BaNiPb3 (I4mm, #107) (in the unit cell of BaPdPb3) was studied in DFT (r2SCAN), where its average nearest-neighbor distance equals 2.888 Å and its mean distance d_avg of the 5 nearest atoms from the Ni site equals 2.715 Å.
Within DFT (r2SCAN), the (110) surface of FeZn2 (I4/mmm) (5.5 Å film) is found to have an average nearest-neighbor distance of 2.557 Å, a z_max − z_min of the slab's atomic positions of 3.760 Å and a shortest interatomic distance of 2.470 Å.
An isolated sheet of CdBr2 was studied in DFT (r2SCAN), where its average nearest-neighbor distance equals 2.798 Å, its distance between the outermost atomic planes equals 3.129 Å, its unit cell dimension a equals 4.018 Å and its mean distance d_avg of the 3 nearest atoms from the Br site equals 2.798 Å.
Within DFT (r2SCAN), the (11-20) surface of In3GaP2Sb2 (R3m) (4.3 Å film) is found to have an average nearest-neighbor distance of 2.536 Å, a z_max − z_min of the slab's atomic positions of 3.229 Å and a shortest interatomic distance of 2.318 Å.
Within DFT (PBEsol), CaFeIrP2(100) surface (I-4m2, #119) (5.8 Å slab) is found to have an average nearest-neighbor distance of 2.337 Å and a z_max − z_min of the slab's atomic positions of 4.585 Å.
The (110) surface of MgTaRh2 (P4/mmm) (10.7 Å film) was studied in DFT (PBEsol), where its average nearest-neighbor distance equals 2.637 Å, its z_max − z_min of the slab's atomic positions equals 9.111 Å and its shortest interatomic distance equals 2.510 Å.
Ag8Ni (I4/mmm, #139) ((001) plane strained biaxially by +3%, remaining dimensions unchanged) was studied in DFT (r2SCAN), where its average nearest-neighbor distance equals 2.853 Å, its minimum first-shell distance around Ag equals 2.839 Å and its longest Ag–X distance (X = first-shell neighbor) equals 3.047 Å.
Within DFT (r2SCAN), Ti4FeAu3 (P4/mmm, #123) ((110) plane strained biaxially by +1.5%, remaining dimensions unchanged) is found to have an average nearest-neighbor distance of 2.754 Å, a minimum first-shell distance around Fe of 2.549 Å and a longest Fe–X distance (X = first-shell neighbor) of 2.574 Å.
A sheet of HfS2Cl2 (C2/m) (2 layers) was studied in HSE06+D3, where its average nearest-neighbor distance equals 2.336 Å, its distance between the outermost atomic planes equals 10.34 Å and its average spacing between adjacent layers equals 6.402 Å.
Within DFT (r2SCAN), KTl2TaO4 (Cm, #8) ((001) plane strained biaxially by -1.5%, remaining dimensions unchanged) is found to have an average nearest-neighbor distance of 2.096 Å, a minimum first-shell distance around K of 2.607 Å and a longest K–X distance (X = first-shell neighbor) of 2.727 Å.
Within DFT (r2SCAN), Ta2W3Mo2(0001) surface (R-3m, #166) (12.9 Å slab) is found to have an average nearest-neighbor distance of 2.643 Å, a z_max − z_min of the slab's atomic positions of 11.42 Å and a shortest interatomic distance of 2.488 Å.
BaCaIrGa(11-20) surface (R3m, #160) (6.5 Å slab) was studied in DFT (r2SCAN), where its average nearest-neighbor distance equals 2.723 Å, its z_max − z_min of the slab's atomic positions equals 5.204 Å and its shortest interatomic distance equals 2.413 Å.
Within DFT (r2SCAN), SrPtAl (P2_13, #198) (in the unit cell of SrPtGa) is found to have an average nearest-neighbor distance of 2.660 Å and a mean distance d_avg of the 3 nearest atoms from the Al site of 2.433 Å.
ordered Mg0.4Zn0.6Se0.8Te0.2(11-20) surface (R3m, #160) (6.2 Å slab) was studied in hybrid DFT (HSE06), where its average nearest-neighbor distance equals 2.474 Å, its z_max − z_min of the slab's atomic positions equals 5.036 Å and its shortest interatomic distance equals 2.388 Å.
Within DFT (r2SCAN), Nb4V2Mo3 (P-3m1, #164) ((0001) plane strained biaxially by +2%, remaining dimensions unchanged) is found to have an average nearest-neighbor distance of 2.675 Å, a minimum first-shell distance around Nb of 2.689 Å and a longest Nb–X distance (X = first-shell neighbor) of 2.845 Å.
Within DFT (r2SCAN), HfCrSi(010) surface (Pnma, #62) (5.1 Å slab) (remark: doubtful) is found to have an average nearest-neighbor distance of 2.556 Å, a z_max − z_min of the slab's atomic positions of 3.749 Å and a shortest interatomic distance of 2.492 Å.